According to r2SCAN+rVV10, cubic CaO(100) with an ε-Ni₃N(0001) overlayer (remark: this method failed a lab check: work of separation) has a work of separation per unit area of 1.29 J m⁻². According to r²SCAN, As1 K1 Mn1 [P4/nmm, no. 129] has a TMF of 1090 K, a Curie–Weiss temperature of -1900 K, a spin wave (SW) bandwidth WSW of 122 meV and a lowest magnon propagation speed of 6.4 km s⁻¹. At the r2SCAN+rVV10 level, La5SbSe4 [Immm] shows a bulk resistivity times mean free path along the axis where the product is largest of 22.4 ×10⁻¹⁶ Ω m². At the r2SCAN+SOC level, holes in the valence band of Bi1 F8 Sb1 [P2₁/m, no. 11] (remark: The holes are so heavy that they may hop rather than move in bands, which the calculation assumes) shows a S at carrier concentration 1e+18 cm⁻³ and T = 900 K of 805 μV K⁻¹, a S at carrier concentration 1e+19 cm⁻³ and T = 900 K of 606 μV K⁻¹, a S at carrier concentration 1e+20 cm⁻³ and T = 900 K of 408 μV K⁻¹ and a S at carrier concentration 1e+21 cm⁻³ and T = 900 K of 206 μV K⁻¹. According to r2SCAN+SOC, erlichmanite (OsS₂) (remark: The undoped crystal's own electrons and holes change the coefficient by 10 μV/K or more up to 10²⁰ per cm³ at 300 K, up to 10²¹ at 600 K and up to 10²¹ at 900 K, and the second set's often at heavier doping and lower temperature too. Those values, of which some even have their sign reversed, hang on the gap, and on giving electrons and holes the same relaxation time. r2SCAN usually makes a gap too narrow. HSE06 gives these bands a gap of 0.67 eV) has an intrinsic Seebeck coefficient at room temperature with DOS scattering of -131 μV K⁻¹, an intrinsic Seebeck coefficient at 600 K with DOS scattering of -88 μV K⁻¹ and an intrinsic Seebeck coefficient at 900 K with DOS scattering of -76 μV K⁻¹. According to r²SCAN, the (311̄) surface plane of V2 W5 [C2/m, no. 12] (terminated by V2 W5 over V2 W5) has a displacement of surface tungsten atoms away from the middle of the slab of -0.05 Å and a displacement of surface vanadium atoms away from the middle of the slab of -0.07 Å. According to MACE-MPA-0 (machine-learned potential), Ti2Ni [I4/mmm] (on the lattice of Ti2Pd) has a minimum optical phonon frequency ω_min at the Γ point (imaginary modes negative) of 123.2 cm-1. At the r²SCAN level, As1 Co1 Rh1 [P4/nmm, no. 129] shows a slope of ln(magnetic moment) vs. ln(volume) of 4.78 and a bulk modulus under hydrostatic loading of 197 GPa. At the r2SCAN with HSE06's shift level, a-Al₀.₈₁Nb₀.₁₉Ox (remark: a learned potential made the glass) shows a computed optical band gap (Tauc) of 4.450 eV and a RI at 633 nm of 1.834. At the r²SCAN level, tetragonal Ru₂Si₃ [P4̄c2, no. 116] (remark: signs depend on the cell's orientation) shows a piezoelectric tensor component e15 of 0.99 C/m² and a piezoelectric tensor component e31 of 3.83 C/m². At the r2SCAN+U level, Co1 Cr1 O8 P2 [P2₁/m, no. 11] shows a mean combined spin moment of each Co atom and the polarization it induces of 4 Bohr magnetons and a mean combined spin moment of each Cr atom and the polarization it induces of 3 Bohr magnetons. At the HSE06+SOC level, the In₀.₄₃₇₅Ga₀.₅₆₂₅As₀.₂₅P₀.₇₅/InₓGa₁₋ₓAs (x = 0.3125) heterojunction on InP(001) shows a conduction band offset (second layer relative to the first layer) of -0.357 eV, a valence band offset (first layer relative to the second layer) of -0.217 eV, a computed bandgap of the first layer of 1.162 eV and a computed bandgap of the second layer of 0.589 eV. At the HSE level, n-type carriers in Dy1 K1 S2 [R3̄m, no. 166] shows a S at carrier concentration 1e+18 cm⁻³ and T = 600 K of -622 μV K⁻¹, a S at carrier concentration 1e+19 cm⁻³ and T = 600 K of -424 μV K⁻¹, a S at carrier concentration 1e+20 cm⁻³ and T = 600 K of -232 μV K⁻¹ and a S at carrier concentration 1e+21 cm⁻³ and T = 600 K of -81 μV K⁻¹. According to r²SCAN, Fe1 Ir1 [I4₁/amd, no. 141] has a mean Bader atomic volume of iron of 9.7 Å3 and a mean Bader atomic volume of iridium of 16.8 Å3. According to r2SCAN with HSE06 band edges, a V_Sb center in alpha-MgAgSb (remark: further charges may be stable) has a charge-state transition level (0/+1) referenced to the VBM of 0.29 eV and a charge-state transition level (0/+1) under the CBM of 0.00 eV. According to r²SCAN, Ga1 Ge1 H1 Sr1 [P3m1, no. 156] has a mean Bader atomic volume of strontium of 19.2 Å3, a mean Bader atomic volume of gallium of 18.4 Å3, a mean Bader atomic volume of germanium of 30.3 Å3 and a mean Bader atomic volume of hydrogen of 8.8 Å3.